Computed values

According to DFT (LDA), Pb₂Hg₃Te₅ (I-4m2, tetragonal) has a cell volume (20 atoms) of 760.9 Å³.
According to GFN1-xTB (tight binding), CSi₃ (P2/m, monoclinic) has a cell volume (Z = 2) of 131.2 Å³.
According to r2SCAN+rVV10, BaAl₂SiTe₆ (P1, triclinic) has a cell volume (Z = 1) of 334.8 Å³.
At the DFT-r2SCAN level, InAlGeS (I2₁2₁2₁, orthorhombic) shows a cell volume of 396.0 Å³ and a number of atoms in the cell of 16.
At the PET-MAD-S 1.6 (machine-learned potential) level, SrS₂ (I4/mcm, tetragonal) shows a cell volume of 289.2 Å³, a number of formula units Z of 4 and a volume per atom of 24.10 Å³.
At the PW91 level, AlB2-type ScB₂ shows a cell volume of 30.20 Å³ and a number of formula units Z of 1.
At the DFT-r2SCAN level, SrZrTiO5 (Pmn21) shows a cell volume of 207.0 Å³ and a number of atoms in the cell of 16.
At the DFT-r2SCAN level, Na₃Li₃As₂ (Cmce, orthorhombic) shows a cell volume (64 atoms) of 1295 Å³ and a volume per atom of 20.24 Å³.